Calculated properties

La₂GeS₅ [P2₁/c] / r²SCAN+rVV10 / electron density of states mass 3.6 m_e / effective density of conduction states at 300 K 1.7e+20 per cm³ / distance to the next conduction band 0.00 eV / hole mass 1.7 m_e / hole density of states mass 2.2 m_e / effective density of valence states at 300 K 8e+19 per cm³
NdEuCuS3 [Pnma] / r²SCAN / volume 21.3 Å³ per atom